Simulation summary

At the DFT (PBEsol) level, SnSi2Ge3 [Cm, #8] (-1% biaxial strain in the (001) plane) shows a strain energy of 2.102 meV atom⁻¹ and an average in-plane stress (σxx + σyy)/2 (tensile > 0) of -1.452 GPa.
At the r2SCAN+D4 level, zinc-blende GaSb [F-43m, #216] (-3% biaxial strain in the (110) plane) shows a strain energy of 20.13 meV atom⁻¹ and an average in-plane stress (σxx + σyy)/2 (tensile > 0) of -3.875 GPa.
According to DFT (PBEsol), Bi2O2Se [I4/mmm, #139] (+0.5% uniaxial strain along [100]) has a strain energy of 0.170 meV atom⁻¹ and a uniaxial stress σ (positive in tension) of 0.602 GPa.
At the r2SCAN meta-GGA level, the yttrium scandium aluminum nitride Y2Sc2AlN5 [R3m, #160] (+1% uniaxial strain along [1-100]) shows a strain energy of 1.024 meV atom⁻¹ and a uniaxial stress σ (positive in tension) of 2.688 GPa.
According to SevenNet-0 (machine-learned potential), rock-salt BaO (+0.8% uniaxial strain along [001]) has a strain energy of 0.350 meV atom⁻¹ and a uniaxial stress σ (positive in tension) of 0.628 GPa.
According to PET-MAD-S 1.6 (machine-learned potential), intermetallic Mo4IrRhCu2 [P4/mmm, #123] (-1.5% biaxial strain in the (001) plane) has a strain energy of 7.040 meV atom⁻¹ and an average in-plane stress (σxx + σyy)/2 (tensile > 0) of -5.669 GPa.
At the PET-MAD-S 1.6 (machine-learned potential) level, Ru2Ni6Si3Ge [Pm] (-1% biaxial strain in the (100) plane) shows a strain energy of 1.359 meV atom⁻¹ and an average in-plane stress (σxx + σyy)/2 (tensile > 0) of -1.826 GPa.
At the HISS level, AgInSn2 [P4/mmm] (+6.75% shear strain between [100] and [001]) (remark: doubtful) shows a strain energy of 3.374 meV atom⁻¹.